First-principles data

According to DFT-r2SCAN, Mg4Zr5 in P63/mmc has a cell volume V of 1222 Å³, a number of formula units Z of 6 and a volume per atom of 22.63 Å³.
At the PET-OMAD-S (machine-learned potential) level, ordered BaCuP0.5Sb0.5 in P-6m2 shows a cell volume V (6 atoms) of 152.6 Å³.
According to DFT-PBEsol, GeC3 in Imm2 has a cell volume V (Z = 4) of 137.5 Å³.
According to MS-B86bl, CaNiSn3 in I4mm has a cell volume V (Z = 2) of 238.6 Å³.
According to r²SCAN+rVV10, scheelite-type KO4Re has a cell volume V of 391.2 Å³ and a number of formula units Z of 4.
According to DFT-r2SCAN, CaCdSi in Cmcm has a cell volume V (12 atoms) of 282.1 Å³ and a volume per atom of 23.51 Å³.
At the PET-OMAD-S (machine-learned potential) level, ordered LiBa0.25Sr0.75P in C2/m shows a cell volume V (24 atoms) of 536.6 Å³.
At the DFT (LDA) level, GaRhRuSc in F-43m shows a cell volume V of 226.4 Å³ and a number of atoms in the cell of 16.
According to r²SCAN+U, MnFe2O4 in Cm has a cell volume V of 309.1 Å³, a number of atoms in the cell of 28 and a volume per atom of 11.04 Å³.
At the revPBE level, rhombohedral GeTe shows a cell volume V (hexagonal axes) of 175.3 Å³ and a number of atoms in the cell of 6.
At the DFT-PBEsol level, AsCsLi2 in R-3m shows a cell volume V (hexagonal axes) of 318.5 Å³ and a number of formula units Z of 3.
At the DFT-r2SCAN level, senarmontite (O3Sb2) shows a cell volume V of 1443 Å³, a number of formula units Z of 16 and a volume per atom of 18.04 Å³.
According to r²SCAN+rVV10, CsMnP in P4/nmm has a cell volume V (6 atoms) of 157.9 Å³.
According to r²SCAN+U, Fe2W2O9 in C2/c has a cell volume V of 593.3 Å³ and a number of formula units Z of 4.
At the PET-MAD-S 1.6+D3(BJ) (machine-learned potential) level, AlRbSe2 in C2/c shows a cell volume V (Z = 4) of 491.2 Å³ and a volume per atom of 30.70 Å³.
At the DFT-HSE06 level, Bi2Ca3 in P-3m1 (remark: doubtful: it relaxed to a cell whose proportions differ from the given one's by over 8%) shows a cell volume V (5 atoms) of 179.2 Å³.
According to DFT-r2SCAN, Ba4O7SW2 in C2/m has a cell volume V of 471.4 Å³, a number of formula units Z of 2 and a volume per atom of 16.83 Å³.
According to DFT-r2SCAN, As2BeGeNa2 in P3m1 has a cell volume V (6 atoms) of 127.4 Å³.
At the DFT-HSE06 level, Ba3P4Zn2 in C2/m shows a cell volume V (18 atoms) of 466.0 Å³ and a volume per atom of 25.89 Å³.
According to SevenNet-0 (machine-learned potential), IrNi2AgO6 in R3 has a cell volume V (hexagonal axes, Z = 3) of 339.1 Å³ and a volume per atom of 11.30 Å³.
At the DFT-HSE06 level, Ga3Al2As4Sb in R3m shows a cell volume V (hexagonal axes, 30 atoms) of 722.6 Å³.
At the r²SCAN+U level, O5V2 in P-3m1 shows a cell volume V (7 atoms) of 134.7 Å³.
At the r²SCAN+U level, C2K2MnO6 in R-3m shows a cell volume V (hexagonal axes, 33 atoms) of 415.1 Å³ and a volume per atom of 12.58 Å³.
At the r²SCAN+rVV10 level, Bi2Pd in Fm-3m shows a cell volume V of 310.3 Å³ and a number of formula units Z of 4.
At the DFT-r2SCAN level, FeRh9Pt2 in P4/mmm shows a cell volume V of 166.8 Å³ and a number of atoms in the cell of 12.
According to HSE03, SiTi2 in I4/mcm has a cell volume V (12 atoms) of 183.6 Å³.
At the DFT-r2SCAN level, ordered W0.2Mo0.8 in I4/m shows a cell volume V (10 atoms) of 156.9 Å³.
At the MACE-MPA-0 (machine-learned potential) level, FePtTiZn in F-43m shows a cell volume V of 222.6 Å³, a number of atoms in the cell of 16 and a volume per atom of 13.92 Å³.
At the PBE+D3(BJ) level, Zr2P3I3 in Pm shows a cell volume V (8 atoms) of 201.1 Å³.
At the DFT-r2SCAN level, CaPr2Sn2 in P4/mbm shows a cell volume V of 316.0 Å³ and a number of atoms in the cell of 10.
At the PET-MAD-S 1.6 (machine-learned potential) level, MgTe in P42/mnm shows a cell volume V of 282.3 Å³ and a number of atoms in the cell of 8.
According to DFT-r2SCAN, AgPt6Sb in Fm-3m has a cell volume V of 514.0 Å³ and a number of atoms in the cell of 32.